Calculated properties

r2SCANh run on Ag1 Ba24 F23 N8 (space group Cm) finished: atomic volume = 23.0 Å³ per atom
DFT-r2SCAN run on Hf1 Ru2 Zn1 (space group P4/mmm) finished: ε2 at 0.5 eV excluding the intraband (Drude) term = 65, ε2 at 0.75 eV excluding the intraband (Drude) term = 50, ε2 at 1 eV excluding the intraband (Drude) term = 33, ε2 at 1.25 eV excluding the intraband (Drude) term = 22, ε2 at 1.5 eV excluding the intraband (Drude) term = 15, ε2 at 2 eV excluding the intraband (Drude) term = 8.5
DFT-r2SCAN run on Cl1 H1 I2 K2 O6 (space group Pca2_1) finished: hole effective mass along a = 1.5 m0, hole effective mass along the c axis = 8.0 m0, effective mass of holes in the b direction = 12 m0
r2SCAN+rVV10 run on cubic LaAlO3(100) on top of tetragonal CaMoO4(001) finished: work of separation (WoS) = 1.54 J m⁻², shortest film–substrate distance = 1.95 Å, dipole potential step across the interface = -0.354 eV
DFT-PBEsol run on ReO3-type scandium fluoride finished: static dielectric constant ε0 = 8.3
r2SCAN with HSE06 band edges run on Tb3Cu3Sb4 (space group I-43d), interstitial Cu, in the growth that favours it most finished: formation energy with the Fermi level at midgap = 1.24 eV
r2SCAN+rVV10 run on Ge0.49Se0.39Sb0.12 glass (remark: a learned potential made the glass; this method failed its lab check; its conductivities tend to be low) finished: vibrational thermal conductivity at 600 K in the Allen–Feldman model = 0.206 W m⁻¹ K⁻¹
DFT-r2SCAN run on Au2 Ba1 Sr1 (space group Amm2) finished: free-carrier plasma frequency = 3.84 eV, vF,rms = 5.21 ×10⁵ m/s, ρ0 × λ = 18.8 ×10⁻¹⁶ Ω m², minimum plasma frequency = 3.16 eV, ħω_p (max) = 4.45 eV, ρλ product along the best axis = 14.8 ×10⁻¹⁶ Ω m²
HSE06 + spin-orbit coupling run on C5H5N2NaO4 (space group P-1), holes in the valence band finished: Seebeck coefficient α for a doping density of 1e+18/cm³ at 600 K = 706 μV K⁻¹, Seebeck coefficient α for a doping density of 1e+19/cm³ at 600 K = 508 μV K⁻¹, Seebeck coefficient α for a doping density of 1e+20/cm³ at 600 K = 310 μV K⁻¹, Seebeck coefficient α for a doping density of 1e+21/cm³ at 600 K = 121 μV K⁻¹
RPBE run on As2 Ba1 Pd5 (space group Immm), (110) surface plane finished: electron work function = 3.26 eV
PET-MAD-S 1.6 (machine-learned potential) run on Al1 Rh3 (space group I4/mmm), (100) surface plane, 5.7 Å film finished: surface formation energy = 2.37 J m⁻²
DFT-r2SCAN run on β-hafnium nitride bromide (space group R-3m) finished: magnetic moment = 0.00 μB/atom
r2SCAN+U run on Ag1 Na2 Ni1 O4 (space group P2/m) finished: electron effective mass = 1.40 m0
DFT-r2SCAN run on Ca3 Ni2 P3 (space group Cmcm) finished: CIELAB lightness L* = 61, CIELAB a* (+ red, − green) = 2, b* value = 2, CIE 1976 a,b chroma = 3
DFT-r2SCAN run on cubic perovskite KPaO3 finished: E_form = -3.37 eV atom⁻¹
DFT-r2SCAN run on Mg2ZnNpO6 (space group R3) finished: spacing between the uppermost valence band and the next one of like spin = 0.43 eV, separation of the valence-band edges of the two spin channels = 0.33 eV
r2SCAN+rVV10 run on Fm-3m CeO2(111) on F-43m BP(111)B finished: work of separation (WoS) = 1.10 J m⁻²
DFT-r2SCAN run on Sc3RhInAl2Ge2 (space group Amm2) finished: ε2 at 3 eV excluding the intraband (Drude) term = 17, ε2 at 5 eV excluding the intraband (Drude) term = 9.7
DFT-r2SCAN run on Ge1 Sc2 (space group Pnma) finished: unscreened Drude ħω_p = 1.70 eV, minimum unscreened plasma energy over polarizations = 1.16 eV, lowest plasmon energy ħω_pl = 15.54 eV, solar absorptance of an opaque sample = 49 %, luminous transmittance of a 10 nm thick film = 26 %, hyperbolic bandwidth = 0.00 eV
r2SCAN+rVV10 with HSE06 band edges run on indium(III) telluride (In2Te3) (space group I4_1md), V_Te, site 8b at 0 0.24 0.23, in the growth that favours it most finished: defect formation energy ΔHD,q (q = +2, EF = EV) = 1.08 eV, defect formation energy ΔHD,q (q = +1, EF = EV) = 1.94 eV, defect formation energy ΔHD,q (q = 0, EF = EV) = 1.54 eV, defect formation energy ΔHD,q (q = -1, EF = EV) = 2.78 eV, defect formation energy ΔHD,q (q = -2, EF = EV) = 4.11 eV
DFT-r2SCAN run on RbLiO (space group Pnma) finished: calculated bandgap energy = 3.00 eV
DFT-r2SCAN run on F5 Na2 Nb1 O1 (space group Cm) finished: hole effective mass along a = 4.2 m0, hole effective mass along the c axis = 32 m0
r2SCAN shifted to the HSE06 gap run on F6 In3 Sc1 (space group I4/m) finished: ordinary index no at 589 nm (E ⊥ c) = 2.08, refractive index n in the crystallographic c direction at λ = 589 nm = 2.05
DFT-r2SCAN run on Ba1 Eu1 O2 Se2 Zn2 (space group P3m1) finished: atomic volume = 21.5 Å³ per atom